Computed values

| Formula | Space group | Case | Method | Remark | Result |
|---|---|---|---|---|---|
| Pb (111)/AlF3 (01−12) (rhombohedral trifluoride structure) | - | - | r2SCAN+rVV10 with HSE06 band edges | - | electron Schottky barrier 1.42 eV |
| SrAuIn6 | No. 123 | - | r2SCAN | - | total DOS at the Fermi energy calculated with SOC 0.32 per eV per atom |
| Lu3CuO6 | P-1 | - | N12 | - | lowest zone-centre optic mode frequency (negative when imaginary) 87.02 cm-1 |
| TaMoReSe6 | Cm | +2.25% shear strain between [001] and [010] | HSE06+D3(BJ) | - | theoretical E_g 0.99 eV |
| C10H6CuN6O8 | P-1 | - | HSE06 | - | theoretical lowest direct bandgap 3.71 eV |
| Cd3S2Te | No. 8 | P1-ordered | LDA | doubtful: it includes the strain energy of another functional's geometry | ΔE_f -0.52 eV per atom |
| VRu2Pt | P4/mmm | - | r2SCAN | - | 3d-projected local density of states at the Fermi level per eV per vanadium atom 0.60; 4d-projected local density of states at the Fermi level per eV per ruthenium atom 0.95; 5d-projected local density of states at the Fermi level per eV per platinum atom 0.31 |
| Mg2GaSbN4 | No. 31 | beryllium in an interstitial position (Be_i) | the study of a defect (r2SCAN, against HSE06's band edges) | - | E_f(defect) at E_F = (E_V + E_C)/2 for the most favorable chemical potentials 1.76 eV; formation energy of the interstitial with the Fermi level at midgap, referenced to the pure element -0.46 eV |
| ordered Hf0.5Zr0.5Fe5 | No. 47 | - | r2SCAN | - | μ_0M_s 1.60 T; spin polarization ratio at the Fermi level -30 % |
| SnBi | No. 69 | - | r2SCAN+rVV10 | - | 5s-projected local density of states at the Fermi level per eV per tin atom 0.086; 5p-projected local density of states at the Fermi level per eV per tin atom 0.35; 6s-projected local density of states at the Fermi level per eV per bismuth atom 0.042; 6p-projected local density of states at the Fermi level per eV per bismuth atom 0.42 |
| Cu6Sn5 | No. 15 | - | PBEsol | - | λ_ep 0.32; percentage of the electron-phonon coupling constant λ from the three lowest branches 11 %; superconducting critical temperature T_c 0.00 K; anisotropic T_c 0.00 K; electronic specific heat coefficient γ including electron-phonon enhancement 11 mJ/(K² mol of formula units); density of states at the Fermi level for both spins 0.33 per eV per atom |
| Li5SnAs3 | No. 15 | - | r2SCAN | - | L* 59; CIE a* 0.00; CIELAB b* (+ yellow, − blue) 2; CIELAB chroma C* 2 |